{"compound": "CsH2TeCl8", "space_group": "P-1", "method": "r2SCAN+rVV10", "plasma energy ħω_p [eV]": 0.74, "r.m.s. Fermi speed [×10⁵ m/s]": 0.80, "product of resistivity and mean free path [×10⁻¹⁶ Ω m²]": 75.7, "ωp,min [eV]": 0.28, "maximum plasma energy ħω_p [eV]": 0.95, "figure of merit ρλ along the optimal transport axis [×10⁻¹⁶ Ω m²]": 48.0}
{"compound": "YFe2GeC", "space_group": "Cmcm", "method": "DFT (r2SCAN)", "plasma energy ħω_p [eV]": 2.01, "r.m.s. Fermi speed [×10⁵ m/s]": 2.96, "product of resistivity and mean free path [×10⁻¹⁶ Ω m²]": 38.6, "ωp,min [eV]": 1.70, "maximum plasma energy ħω_p [eV]": 2.33, "figure of merit ρλ along the optimal transport axis [×10⁻¹⁶ Ω m²]": 29.7}
{"compound": "TaV2N", "space_group": "C2/m", "method": "DFT (r2SCAN)", "plasma energy ħω_p [eV]": 4.05, "r.m.s. Fermi speed [×10⁵ m/s]": 3.89, "product of resistivity and mean free path [×10⁻¹⁶ Ω m²]": 13.1, "ωp,min [eV]": 3.77, "maximum plasma energy ħω_p [eV]": 4.28, "figure of merit ρλ along the optimal transport axis [×10⁻¹⁶ Ω m²]": 11.7}
{"compound": "SrAgAu", "space_group": "P-6m2", "method": "DFT (r2SCAN)", "plasma energy ħω_p [eV]": 5.01, "r.m.s. Fermi speed [×10⁵ m/s]": 9.03, "product of resistivity and mean free path [×10⁻¹⁶ Ω m²]": 18.1, "ωp,min [eV]": 3.97, "maximum plasma energy ħω_p [eV]": 5.46, "figure of merit ρλ along the optimal transport axis [×10⁻¹⁶ Ω m²]": 15.6}
{"compound": "Y6FeSe2", "space_group": "P-62m", "method": "DFT (r2SCAN)", "plasma energy ħω_p [eV]": 1.59, "r.m.s. Fermi speed [×10⁵ m/s]": 1.97, "product of resistivity and mean free path [×10⁻¹⁶ Ω m²]": 46.1, "ωp,min [eV]": 1.13, "maximum plasma energy ħω_p [eV]": 2.24, "figure of merit ρλ along the optimal transport axis [×10⁻¹⁶ Ω m²]": 25.1}
{"compound": "YRhAl4", "space_group": "Cmcm", "method": "DFT (r2SCAN)", "plasma energy ħω_p [eV]": 4.51, "r.m.s. Fermi speed [×10⁵ m/s]": 7.08, "product of resistivity and mean free path [×10⁻¹⁶ Ω m²]": 18.0, "ωp,min [eV]": 2.66, "maximum plasma energy ħω_p [eV]": 5.66, "figure of merit ρλ along the optimal transport axis [×10⁻¹⁶ Ω m²]": 11.3}
{"compound": "calcium monosilicide", "space_group": "Cmcm", "method": "DFT (r2SCAN)", "plasma energy ħω_p [eV]": 2.50, "r.m.s. Fermi speed [×10⁵ m/s]": 3.69, "product of resistivity and mean free path [×10⁻¹⁶ Ω m²]": 31.4, "ωp,min [eV]": 1.43, "maximum plasma energy ħω_p [eV]": 2.89, "figure of merit ρλ along the optimal transport axis [×10⁻¹⁶ Ω m²]": 21.9}
{"compound": "Ac4AgO7", "space_group": "C2/m", "method": "DFT (r2SCAN)", "plasma energy ħω_p [eV]": 1.86, "r.m.s. Fermi speed [×10⁵ m/s]": 6.65, "product of resistivity and mean free path [×10⁻¹⁶ Ω m²]": 93.7, "ωp,min [eV]": 0.04, "maximum plasma energy ħω_p [eV]": 3.21, "figure of merit ρλ along the optimal transport axis [×10⁻¹⁶ Ω m²]": 31.5}
{"compound": "Sc3Ir4Sn", "space_group": "R-3m", "method": "DFT (r2SCAN)", "plasma energy ħω_p [eV]": 3.46, "r.m.s. Fermi speed [×10⁵ m/s]": 4.54, "product of resistivity and mean free path [×10⁻¹⁶ Ω m²]": 19.9, "ωp,min [eV]": 3.40, "maximum plasma energy ħω_p [eV]": 3.57, "figure of merit ρλ along the optimal transport axis [×10⁻¹⁶ Ω m²]": 18.1}
{"compound": "V2CrAl", "space_group": "P4/mmm", "method": "DFT (r2SCAN)", "plasma energy ħω_p [eV]": 2.23, "r.m.s. Fermi speed [×10⁵ m/s]": 2.49, "product of resistivity and mean free path [×10⁻¹⁶ Ω m²]": 27.8, "ωp,min [eV]": 0.69, "maximum plasma energy ħω_p [eV]": 2.68, "figure of merit ρλ along the optimal transport axis [×10⁻¹⁶ Ω m²]": 19.2}
{"compound": "Ca2Ir4ZnGa3", "space_group": "P-4m2", "method": "DFT (r2SCAN)", "plasma energy ħω_p [eV]": 3.36, "r.m.s. Fermi speed [×10⁵ m/s]": 4.62, "product of resistivity and mean free path [×10⁻¹⁶ Ω m²]": 22.3, "ωp,min [eV]": 2.33, "maximum plasma energy ħω_p [eV]": 3.78, "figure of merit ρλ along the optimal transport axis [×10⁻¹⁶ Ω m²]": 18.2}
{"compound": "IrGaAl4", "space_group": "I41/amd", "method": "DFT (r2SCAN)", "plasma energy ħω_p [eV]": 5.35, "r.m.s. Fermi speed [×10⁵ m/s]": 8.08, "product of resistivity and mean free path [×10⁻¹⁶ Ω m²]": 15.3, "ωp,min [eV]": 5.27, "maximum plasma energy ħω_p [eV]": 5.50, "figure of merit ρλ along the optimal transport axis [×10⁻¹⁶ Ω m²]": 14.8}
{"compound": "La4RuSn3", "space_group": "Pmm2", "method": "DFT (r2SCAN)", "plasma energy ħω_p [eV]": 2.07, "r.m.s. Fermi speed [×10⁵ m/s]": 3.00, "product of resistivity and mean free path [×10⁻¹⁶ Ω m²]": 36.7, "ωp,min [eV]": 1.56, "maximum plasma energy ħω_p [eV]": 2.50, "figure of merit ρλ along the optimal transport axis [×10⁻¹⁶ Ω m²]": 28.4}
{"compound": "Hf4AgAuN2", "space_group": "Amm2", "method": "DFT (r2SCAN)", "plasma energy ħω_p [eV]": 3.24, "r.m.s. Fermi speed [×10⁵ m/s]": 4.81, "product of resistivity and mean free path [×10⁻¹⁶ Ω m²]": 24.0, "ωp,min [eV]": 2.51, "maximum plasma energy ħω_p [eV]": 3.83, "figure of merit ρλ along the optimal transport axis [×10⁻¹⁶ Ω m²]": 18.3}
{"compound": "Ni3Cu", "space_group": "Imm2", "method": "DFT (r2SCAN)", "plasma energy ħω_p [eV]": 5.98, "r.m.s. Fermi speed [×10⁵ m/s]": 4.39, "product of resistivity and mean free path [×10⁻¹⁶ Ω m²]": 7.68, "ωp,min [eV]": 5.50, "maximum plasma energy ħω_p [eV]": 6.56, "figure of merit ρλ along the optimal transport axis [×10⁻¹⁶ Ω m²]": 5.93}
{"compound": "Y2RuSn", "space_group": "P4/mmm", "method": "DFT (r2SCAN)", "plasma energy ħω_p [eV]": 4.08, "r.m.s. Fermi speed [×10⁵ m/s]": 6.23, "product of resistivity and mean free path [×10⁻¹⁶ Ω m²]": 20.5, "ωp,min [eV]": 3.88, "maximum plasma energy ħω_p [eV]": 4.17, "figure of merit ρλ along the optimal transport axis [×10⁻¹⁶ Ω m²]": 20.1}
{"compound": "Ce2PbH2", "space_group": "I4/mmm", "method": "DFT (r2SCAN)", "plasma energy ħω_p [eV]": 1.44, "r.m.s. Fermi speed [×10⁵ m/s]": 2.61, "product of resistivity and mean free path [×10⁻¹⁶ Ω m²]": 67.6, "ωp,min [eV]": 1.33, "maximum plasma energy ħω_p [eV]": 1.64, "figure of merit ρλ along the optimal transport axis [×10⁻¹⁶ Ω m²]": 59.8}
{"compound": "Hf2ZrNi2Pd2As4", "space_group": "Pm", "method": "DFT (r2SCAN)", "plasma energy ħω_p [eV]": 0.96, "r.m.s. Fermi speed [×10⁵ m/s]": 2.49, "product of resistivity and mean free path [×10⁻¹⁶ Ω m²]": 143, "ωp,min [eV]": 0.68, "maximum plasma energy ħω_p [eV]": 1.12, "figure of merit ρλ along the optimal transport axis [×10⁻¹⁶ Ω m²]": 98.7}
{"compound": "Sr3Rh2Zn9", "space_group": "Immm", "method": "DFT (r2SCAN)", "plasma energy ħω_p [eV]": 3.59, "r.m.s. Fermi speed [×10⁵ m/s]": 4.79, "product of resistivity and mean free path [×10⁻¹⁶ Ω m²]": 19.8, "ωp,min [eV]": 2.76, "maximum plasma energy ħω_p [eV]": 4.79, "figure of merit ρλ along the optimal transport axis [×10⁻¹⁶ Ω m²]": 11.8}
{"compound": "Hf2Ti4Ga3N3", "space_group": "C2/c", "method": "DFT (r2SCAN)", "plasma energy ħω_p [eV]": 2.62, "r.m.s. Fermi speed [×10⁵ m/s]": 3.05, "product of resistivity and mean free path [×10⁻¹⁶ Ω m²]": 23.7, "ωp,min [eV]": 2.21, "maximum plasma energy ħω_p [eV]": 2.88, "figure of merit ρλ along the optimal transport axis [×10⁻¹⁶ Ω m²]": 20.8}
{"compound": "Zn11GaSn", "space_group": "C2/m", "method": "DFT (r2SCAN)", "plasma energy ħω_p [eV]": 6.83, "r.m.s. Fermi speed [×10⁵ m/s]": 9.88, "product of resistivity and mean free path [×10⁻¹⁶ Ω m²]": 11.3, "ωp,min [eV]": 6.30, "maximum plasma energy ħω_p [eV]": 7.49, "figure of merit ρλ along the optimal transport axis [×10⁻¹⁶ Ω m²]": 10.1}
{"compound": "HfGeAs", "space_group": "P4/nmm", "method": "DFT (r2SCAN)", "plasma energy ħω_p [eV]": 5.21, "r.m.s. Fermi speed [×10⁵ m/s]": 7.84, "product of resistivity and mean free path [×10⁻¹⁶ Ω m²]": 15.3, "ωp,min [eV]": 2.70, "maximum plasma energy ħω_p [eV]": 6.09, "figure of merit ρλ along the optimal transport axis [×10⁻¹⁶ Ω m²]": 11.5}
{"compound": "NbFeCoZn", "space_group": "F-43m", "method": "DFT (r2SCAN)", "plasma energy ħω_p [eV]": 2.44, "r.m.s. Fermi speed [×10⁵ m/s]": 2.59, "product of resistivity and mean free path [×10⁻¹⁶ Ω m²]": 23.2}
{"compound": "CsCl-type HoZn", "method": "DFT (r2SCAN)", "plasma energy ħω_p [eV]": 4.45, "r.m.s. Fermi speed [×10⁵ m/s]": 4.09, "product of resistivity and mean free path [×10⁻¹⁶ Ω m²]": 11.4}
{"compound": "BaAl5", "space_group": "P6/mmm", "method": "DFT (r2SCAN)", "plasma energy ħω_p [eV]": 5.79, "r.m.s. Fermi speed [×10⁵ m/s]": 8.02, "product of resistivity and mean free path [×10⁻¹⁶ Ω m²]": 13.1, "ωp,min [eV]": 5.23, "maximum plasma energy ħω_p [eV]": 6.77, "figure of merit ρλ along the optimal transport axis [×10⁻¹⁶ Ω m²]": 10.6}
{"compound": "Sc2RhSi", "space_group": "Amm2", "method": "DFT (r2SCAN)", "plasma energy ħω_p [eV]": 3.21, "r.m.s. Fermi speed [×10⁵ m/s]": 3.28, "product of resistivity and mean free path [×10⁻¹⁶ Ω m²]": 17.2, "ωp,min [eV]": 2.26, "maximum plasma energy ħω_p [eV]": 4.27, "figure of merit ρλ along the optimal transport axis [×10⁻¹⁶ Ω m²]": 11.8}
{"compound": "ordered Ba0.5Ca0.5Si", "space_group": "Amm2", "method": "DFT (r2SCAN)", "plasma energy ħω_p [eV]": 2.43, "r.m.s. Fermi speed [×10⁵ m/s]": 4.66, "product of resistivity and mean free path [×10⁻¹⁶ Ω m²]": 40.3, "ωp,min [eV]": 1.50, "maximum plasma energy ħω_p [eV]": 3.19, "figure of merit ρλ along the optimal transport axis [×10⁻¹⁶ Ω m²]": 27.4}
{"compound": "Mn2PtTe6", "space_group": "P-31m", "method": "r2SCAN+rVV10", "plasma energy ħω_p [eV]": 2.99, "r.m.s. Fermi speed [×10⁵ m/s]": 4.70, "product of resistivity and mean free path [×10⁻¹⁶ Ω m²]": 28.4, "ωp,min [eV]": 2.83, "maximum plasma energy ħω_p [eV]": 3.28, "figure of merit ρλ along the optimal transport axis [×10⁻¹⁶ Ω m²]": 25.0}
{"compound": "CrRu2Ir", "space_group": "P4/mmm", "method": "DFT (r2SCAN)", "plasma energy ħω_p [eV]": 7.02, "r.m.s. Fermi speed [×10⁵ m/s]": 4.65, "product of resistivity and mean free path [×10⁻¹⁶ Ω m²]": 5.31, "ωp,min [eV]": 7.00, "maximum plasma energy ħω_p [eV]": 7.07, "figure of merit ρλ along the optimal transport axis [×10⁻¹⁶ Ω m²]": 5.23}
{"compound": "Y2SnN", "space_group": "P63/mmc", "method": "DFT (r2SCAN)", "plasma energy ħω_p [eV]": 3.87, "r.m.s. Fermi speed [×10⁵ m/s]": 6.51, "product of resistivity and mean free path [×10⁻¹⁶ Ω m²]": 22.3, "ωp,min [eV]": 1.77, "maximum plasma energy ħω_p [eV]": 4.57, "figure of merit ρλ along the optimal transport axis [×10⁻¹⁶ Ω m²]": 16.0}
{"compound": "LaRhZn", "space_group": "Pnma", "method": "DFT (r2SCAN)", "plasma energy ħω_p [eV]": 3.66, "r.m.s. Fermi speed [×10⁵ m/s]": 4.72, "product of resistivity and mean free path [×10⁻¹⁶ Ω m²]": 18.4, "ωp,min [eV]": 3.05, "maximum plasma energy ħω_p [eV]": 4.20, "figure of merit ρλ along the optimal transport axis [×10⁻¹⁶ Ω m²]": 13.5}
{"compound": "YSc2Cu9", "space_group": "R-3m", "method": "DFT (r2SCAN)", "plasma energy ħω_p [eV]": 4.45, "r.m.s. Fermi speed [×10⁵ m/s]": 4.27, "product of resistivity and mean free path [×10⁻¹⁶ Ω m²]": 11.2, "ωp,min [eV]": 4.43, "maximum plasma energy ħω_p [eV]": 4.50, "figure of merit ρλ along the optimal transport axis [×10⁻¹⁶ Ω m²]": 10.8}